compound, symmetry, case, functional, chemical isomer shift of Ru relative to ruthenium metal [mm/s], Ru quadrupole coupling constant [mm/s], principal EFG component V_zz at the Ru site [×10²¹ V/m²], η of the EFG at Ru
tetragonal Sn2PdRuNb2, #122, Ru-99 Mossbauer data, r²SCAN, -0.04, 0.10, 1.26, 0.00
rhombohedral Ga4RhRu2Sc, #166, Ru-99 Mossbauer data, r²SCAN, -0.48, 0.00, -0.041, 0.00
rhombohedral RuTi4, #166, Ru-99 Mossbauer data, r²SCAN, 0.18, 0.18, 2.33, 0.00
orthorhombic RuBi2AgO8, #65, Ru-99 Mossbauer data, r²SCAN, -0.02, -0.38, -4.89, 0.78